Simulation summary

FeCoAl2 [P4/mmm] by r2SCAN meta-GGA → net moment per formula unit 0.83 μB
TiV$_3$O$_8$ [Pm] by r2SCAN meta-GGA (remark: another spin order may be lower) → total magnetic moment 3.0 μB/formula unit
Mn$_2$GaC [P6$_3$/mmc] by r2SCAN meta-GGA → total magnetic moment 0.00 μB per formula unit
Y$_3$Ni$_2$MnAl$_3$ [P$\bar{6}$2m] by vdW-DF-cx (remark: another spin order may be lower) → magnetic moment 2.93 μB per formula unit
Na$_5$Mn$_5$P$_4$N [P$\bar{1}$] by r2SCAN meta-GGA → net magnetic moment 0.00 μB/formula unit
anti-CdCl2-type Cs$_2$O by r²SCAN+rVV10 → magnetic moment per formula unit 0.00 μB
TiCo$_2$ [P6$_3$/mmc] by r2SCAN meta-GGA (remark: doubtful) → total spin moment per formula unit 1.58 μB
Li$_3$FeN$_2$ [Pmma] by r2SCAN meta-GGA → magnetic moment per formula unit 0.00 μB
U2Ge3Si3 [Pmmm] by r2SCAN meta-GGA → magnetic moment per formula unit 0.00 μB
Sr$_2$Mn$_2$O$_5$ [P4/mmm] by r²SCAN+U → total spin moment 0.00 μB/formula unit
La$_2$NiGa [P2$_1$/m] by r²SCAN+rVV10 → net magnetic moment per formula unit 0.00 μB
Cs$_2$KCa$_2$F$_7$ [I4/mmm] by HSE06 hybrid DFT → total magnetic moment 0.00 μB/formula unit
Rh2CoSb [I4/mmm] by DFT-LDA → total spin moment per formula unit 2.01 μB
Bi$_2$IrO$_5$ [Immm] by r²SCAN+rVV10 → net moment per formula unit 0.00 μB
CaRuSiSe$_5$ [Pca2$_1$] by r2SCAN meta-GGA → total spin moment 0.00 μB/formula unit
Ni2FeSe4 [C2/m] by r2SCAN meta-GGA → total spin moment per formula unit 1.77 μB
Cs$_2$CoBr$_2$F$_2$ [C2/m] by r²SCAN+U+rVV10 → net moment per formula unit 3.00 μB
ferberite (FeWO$_4$) by revTPSS (remark: in its own antiferromagnetic order) → net moment 0.00 μB/formula unit
Li$_4$SmTl$_3$ [Cc] by r2SCAN meta-GGA (remark: 4f moments left out) → net magnetic moment 0.00 μB/formula unit
Ti$_3$S$_4$ [P6$_3$/m] by GGA-PBEsol → magnetic moment per formula unit 0.00 μB
Fe$_4$CoAl$_2$ [R$\bar{3}$m] by r2SCAN meta-GGA → net magnetic moment 10.78 μB/formula unit
Sr$_3$Mg$_2$CoO$_6$ [C2] by AM05 (remark: another spin order may be lower) → total spin moment per formula unit 3.0 μB
MnPtO$_3$ [Imm2] by r2SCAN meta-GGA → magnetic moment 0.00 μB per formula unit
TlMnLaMoO$_6$ [F$\bar{4}$3m] by AM05 (remark: another spin order may be lower) → magnetic moment 3.64 μB/formula unit